r²SCAN+rVV10 run on brookite titanium dioxide finished: net magnetic moment per formula unit = 0.00 μB
r²SCAN+U run on monoclinic Ba₇YbW₁₆O₄₈ [Cm] finished: net magnetic moment = 0.00 μB/formula unit
HSE06+D3 run on TaW12ReS28 [Pm] finished: net magnetic moment = 0.00 μB per formula unit
DFT (r2SCAN) run on Na5VO4F2 [P21/c] finished: total spin moment = 0.00 μB per formula unit